Calculations on HfWO5 [No. 107] with revPBE yield a volume of the conventional unit cell (14 atoms) of 278.3 Å³.
Calculations on Ho3CoO6 [Cmc21] with r²SCAN+U yield a volume of the conventional unit cell of 518.4 Å³ and a number of formula units Z of 4.
Calculations on V2MoO8 [No. 3] with LAK yield a volume of the conventional unit cell (Z = 1) of 145.8 Å³.
With r²SCAN+rVV10, we obtain for TiRhNi4 [No. 216] a volume of the conventional unit cell of 279.7 Å³ and a number of formula units Z of 4.
Calculations on GdNbReB6 [Pmma] with r²SCAN yield a volume of the conventional unit cell of 181.3 Å³ and a number of formula units Z of 2.
Calculations on Ca6HfSe5S3 [No. 42] with r²SCAN+D3(BJ) yield a volume of the conventional unit cell of 1533 Å³ and a number of atoms in the cell of 60.
Calculations on NbV2O7 [No. 205] with r²SCAN yield a volume of the conventional unit cell of 668.8 Å³, a number of atoms in the cell of 40 and a volume per atom of 16.72 Å³.
Calculations on W3GeSi5 [No. 107] with r²SCAN yield a volume of the conventional unit cell (Z = 2) of 246.2 Å³.
Calculations on Fe [R-3m] with OFR2 yield a volume of the conventional unit cell (hexagonal axes, 9 atoms) of 88.38 Å³ and a volume per atom of 9.820 Å³.
Calculations on WSi2P2 [P63/mmc] with r²SCAN yield a volume of the conventional unit cell (Z = 2) of 179.4 Å³.
Calculations on Ag2Ga2SSe3 [No. 5] with PET-OMat-S (machine-learned potential) yield a volume of the conventional unit cell of 396.7 Å³, a number of formula units Z of 2 and a volume per atom of 24.79 Å³.
Calculations on Ge4Te3Se [No. 13] with r²SCAN+rVV10 yield a volume of the conventional unit cell of 413.9 Å³, a number of formula units Z of 2 and a volume per atom of 25.87 Å³.
With r²SCAN, we obtain for Nb2BN [No. 63] a volume of the conventional unit cell of 176.6 Å³ and a number of formula units Z of 4.
With r²SCAN+rVV10, we obtain for Sr4LaTe5 [I4/mmm] a volume of the conventional unit cell (20 atoms) of 722.0 Å³.
Calculations on CoNi2Cu2 [No. 166] with PET-OMat-S (machine-learned potential) yield a volume of the conventional unit cell (hexagonal axes, 15 atoms) of 167.3 Å³.
With r²SCAN+rVV10, we obtain for Mg4Bi3 [I-43d] a volume of the conventional unit cell (28 atoms) of 716.5 Å³.
Calculations on Sc3Ag4Si4 [No. 71] with r²SCAN yield a volume of the conventional unit cell of 396.9 Å³ and a number of formula units Z of 2.
Calculations on YSc2AlN4 [No. 119] with PBEsol yield a volume of the conventional unit cell (16 atoms) of 183.8 Å³.
With HSE06, we obtain for Mg2Sc3Ag [No. 123] a volume of the conventional unit cell (Z = 1) of 133.3 Å³.
With PET-OMat-S (machine-learned potential), we obtain for Sc2Pt2Al [No. 71] a volume of the conventional unit cell of 184.9 Å³, a number of atoms in the cell of 10 and a volume per atom of 18.49 Å³.
With r²SCAN+rVV10, we obtain for Ag2Sn2Te3 [R-3m] a volume of the conventional unit cell (hexagonal axes) of 597.4 Å³ and a number of formula units Z of 3.
With r²SCAN+rVV10, we obtain for BaCuO2 [No. 63] a volume of the conventional unit cell of 259.6 Å³ and a number of atoms in the cell of 16.
With r²SCAN, we obtain for Zr3TaN [No. 221] a volume of the conventional unit cell (5 atoms) of 90.67 Å³.
With PET-MAD-S 1.6 (machine-learned potential), we obtain for ZrIrNiSn [No. 160] a volume of the conventional unit cell (hexagonal axes) of 199.9 Å³ and a number of atoms in the cell of 12.